Computed values

compound	space group	method	unit cell volume [Å³]	number of formula units Z
In3Ga3P2As4	C222	MACE-MPA-0 (machine-learned potential)	616.7	2